Computed values

Calculations on Hg2Sn2BiAs3 (C2) with PBEsol yield a unit cell volume (Z = 2) of 475.9 Å³. With PBEsol, we obtain for SiW2 (Fddd, orthorhombic) a unit cell volume (Z = 16) of 686.4 Å³ and a volume per atom of 14.30 Å³. Calculations on Ag2Se2SiTe (Cmc21, orthorhombic) with PBEsol yield a unit cell volume of 619.3 Å³, a number of formula units Z of 4 and a volume per atom of 25.80 Å³. With PBE, we obtain for Ba2BiO6Sb (Fm-3m, cubic) a unit cell volume (Z = 4) of 652.6 Å³. With r2SCAN, we obtain for Bi10Ge4O23 (P1, triclinic) a unit cell volume of 569.8 Å³ and a number of formula units Z of 1. Calculations on MgAl2H8 (P1) with vdW-DF-cx yield a unit cell volume of 108.8 Å³, a number of atoms in the cell of 11 and a volume per atom of 9.890 Å³. With r²SCAN+rVV10, we obtain for Bi4InMg5 (C2/m, monoclinic) a unit cell volume of 587.0 Å³ and a number of formula units Z of 2. With r2SCAN, we obtain for Au9Ba8Bi9 (P63mc, hexagonal) a unit cell volume (52 atoms) of 1785 Å³.